- LiNiAsO4 (Imma, #74): r2SCAN+U unit cell volume (Z = 4) 269.9 Å³, volume per atom 9.640 Å³
- TaSi2C3 (P3m1, #156): DFT-LDA unit-cell volume 68.02 Å³, number of formula units Z 1, volume per atom 11.34 Å³
- GdFeC2 (Amm2, #38): DFT (r2SCAN) unit cell volume 101.4 Å³, number of formula units Z 2, volume per atom 12.68 Å³
- CsSrP (P4/nmm, #129): r2SCAN+rVV10 unit cell volume (Z = 2) 228.9 Å³
- Y3Ir (Pnma): DFT (r2SCAN) conventional cell volume (16 atoms) 435.0 Å³
- InGaAl2N4 (Cm, #8): PET-OMAD-S+D3(BJ) (machine-learned potential) cell volume 186.7 Å³, number of formula units Z 2
- TaMo3Se6Te2 (Cm, #8): rVV10 cell volume V (24 atoms) 552.8 Å³, volume per atom 23.03 Å³
- V4MoC5 (P-6m2, #187): DFT (PBE) unit cell volume 93.80 Å³, number of formula units Z 1, volume per atom 9.380 Å³
- SiF4 (C2/c, #15): HSE06+D3 unit-cell volume 301.7 Å³, number of formula units Z 4
- ZrRuOsAl (F-43m): DFT (r2SCAN) volume of the unit cell 247.5 Å³, number of formula units Z 4
- Mg3ZrRh3 (Cmmm): DFT (r2SCAN) unit cell volume (28 atoms) 492.5 Å³
- ZrSi2N4 (R-3): DFT (r2SCAN) unit cell volume (hexagonal axes, Z = 18) 1518 Å³, volume per atom 12.05 Å³
- Na2MgSiS4 (I-42m, #121): r2SCAN+D4 unit cell volume 314.4 Å³, number of formula units Z 2
- TaTe4 (P4/mcc): DFT-LDA conventional cell volume 276.8 Å³, number of atoms in the cell 10, volume per atom 27.68 Å³
- pyrochlore Lu2Pt2O7: MACE-MPA-0 (machine-learned potential) unit-cell volume 1043 Å³, number of atoms in the cell 88
- ScMg3 (Fm-3m): DFT (r2SCAN) volume of the conventional unit cell (Z = 4) 359.0 Å³
- Mn2Fe3Sn(PO4)6 (P1, #1): r2SCAN+U conventional cell volume (36 atoms) 444.6 Å³, volume per atom 12.35 Å³
- C13H10N4Te5 (C2, #5): r2SCAN+D3(BJ)-ATM cell volume (Z = 2) 952.1 Å³
- Ga2SiSe (I-42d, #122): DFT (r2SCAN) unit cell volume 370.1 Å³, number of atoms in the cell 16
- Ga4PAs2Sb (P-42m): GFN1-xTB (tight binding) unit cell volume 198.4 Å³, number of formula units Z 1
- Li6Ba4TaNbN8 (C2): PET-MAD-S 1.6 (machine-learned potential) conventional cell volume (40 atoms) 609.2 Å³
- Hg6S5Se (C222, #21): Stillinger-Weber (force field) volume of the conventional unit cell (Z = 2) 614.4 Å³
- Pd4ZnCuAl2 (Cmmm, #65): r2SCAN+SOC cell volume 220.7 Å³, number of formula units Z 2
- Ti4WCu3 (P4/mmm, #123): CHGNet 0.3.0 (machine-learned potential) unit cell volume 118.7 Å³, number of atoms in the cell 8